Calculations on Ru2CuAl3 (Cmmm, orthorhombic) with BEEF-vdW yield a density of states within about 0.2 eV of the Fermi level of 0.332 states/eV per atom. With r2SCAN, we obtain for Fr2KInF6 (Fm-3m, cubic) a field gradient Vzz (Fr) of 0.00 ×10²¹ V/m², a field gradient Vzz (K) of 0.00 ×10²¹ V/m², a field gradient Vzz (In) of 0.00 ×10²¹ V/m², a field gradient Vzz (F) of 6.80 ×10²¹ V/m² and a field gradient's asymmetry (F) of 0.00. With r2SCAN, we obtain for U3CrSb5 (P63/mcm) a formation energy of -0.56 eV/atom. With r²SCAN+rVV10, we obtain for Fm-3m Na2O(111) covered by Pm-3m YPd3(111) a shortest distance across of 2.10 Å and an interface dipole of 2.35 eV. With the bands' velocities (r²SCAN, with PBEsol's spin-orbit correction), we obtain for Ta4SeS (P4mm, tetragonal) a plasma energy in r2SCAN, with any correction for spin-orbit coupling of 2.34 eV. Calculations on TmBi (Fm-3m) with r²SCAN + SOC (remark: The undoped crystal's own electrons and holes change the coefficient by 10 μV/K or more up to 10²¹ per cm³ at 300 K, up to 10²¹ at 600 K and up to 10²¹ at 900 K, and the second set's often at heavier doping and lower temperature too. Those values, of which some even have their sign reversed, hang on the overlap, and on giving electrons and holes the same relaxation time. r2SCAN can close a real gap. In the DFT code and without spin-orbit coupling, HSE06 gives these bands no gap) yield a undoped conductivity over relaxation time (300 K) of 140 ×10¹⁸ per Ω m s, a undoped conductivity over relaxation time (600 K) of 140 ×10¹⁸ per Ω m s and a undoped conductivity over relaxation time (900 K) of 140 ×10¹⁸ per Ω m s. With r²SCAN with HSE06 band edges, we obtain for N on O's site in La2O2(SO4) (C2/c) (site 8f at 0.09 0.37 0.79) a transition level above valence band (+3/+2) of 1.11 eV, a transition level below conduction band (+3/+2) of 5.68 eV, a transition level above valence band (0/-1) of 1.88 eV and a transition level below conduction band (0/-1) of 4.91 eV. With PBEsol, we obtain for V2Mn3Al (Cmmm) (+0.8% uniaxial strain along [100]) (remark: doubtful) a volume of 11.7 Å³/atom. With r2SCAN, we obtain for Ti5CrRu4 (P4/mmm, tetragonal) a field gradient Vzz (Cr) of 1.90 ×10²¹ V/m², a field gradient's asymmetry (Cr) of 0.00, a quadrupole coupling size (Cr) of 6.91 MHz and a highest NQR line (Cr) of 3.45 MHz. With HSE03, we obtain for MnPdCuGe2 (I-4m2, tetragonal) a lowest optical phonon at the zone centre (negative if imaginary) of 29.55 cm⁻¹. Calculations on the (100) surface of AuGa (Pnma) with r2SCAN yield a work function of 4.49 eV. With r2SCAN, we obtain for Os on InP(110) an interface energy of 1.33 J/m². With mBEEF, we obtain for the (100) surface of CaNi2Ga2 (P4/nmm) (6.2 Å film) a density of states within about 0.2 eV of the Fermi level of 0.477 states/eV per atom. With r2SCAN, we obtain for NaAlH2 (Pm, monoclinic) an energy above hull of 69 meV/atom, a cohesive energy of 2.49 eV/atom and a density of 1.39 g/cm³. With r2SCAN, we obtain for V6IrAl (Amm2) a states at Fermi level with spin-orbit coupling of 0.41 per eV per atom and a cohesive energy with spin-orbit coupling of 5.06 eV/atom. Calculations on a Cl substitutional on O (site 6 of 6) in CaLaFeSnO6 (Pc, monoclinic) (1 of 24 replaced) with N12 (remark: not the ground state) yield a net spin moment of the cell of 15 μB and a largest spin moment on one atom of 3.799 μB. Calculations on hexagonal yttrium hydroxide with r²SCAN + SOC yield a r2SCAN gap with the coupling of 4.41 eV. With r2SCAN, we obtain for gold(III) oxide (Au2O3) (Fdd2, orthorhombic) (temperature: 600 K) a frequency below which heat is carried in 100 nm grains (50%) of 77 cm-1 and a frequency below which heat is carried in 100 nm grains (90%) of 147 cm-1. With r²SCAN+rVV10, we obtain for sodium niobate (NaNbO3) (P4mm, tetragonal) a reflectance at 589 nm of 16.41 %, a refractive index at 589 nm of 2.362, an extinction coefficient at 589 nm of 0.000, a refractive index at 193 nm of 1.120 and an extinction coefficient at 193 nm of 1.483. Calculations on ZnCd3Se2Te2 (Amm2, orthorhombic) with HSE06 yield a theoretical band gap of 1.37 eV. With r²SCAN+rVV10, we obtain for USbSe (P4/nmm, tetragonal) a states at the Fermi level of 0.57 per eV per atom. Calculations on Pd2Pt3Cu (C2/c, monoclinic) with r2SCAN yield a field gradient Vzz (Pd) of 1.42 ×10²¹ V/m², a field gradient's asymmetry (Pd) of 0.65, a quadrupole coupling size (Pd) of 22.7 MHz, a highest NQR line (Pd) of 6.36 MHz, a field gradient Vzz (Cu) of 0.52 ×10²¹ V/m² and a field gradient's asymmetry (Cu) of 0.88. Calculations on Fm-3m Ir2P(111) on P-3m1 ZrSe2(0001) with r²SCAN+rVV10 (remark: this method failed a lab check: work of separation) yield a work of separation of 1.44 J/m². With r²SCAN+U, we obtain for Co2Pd2O7 (Fd-3m, cubic) (remark: may be too low, without LO-TO splitting) a highest phonon frequency of 773 cm-1.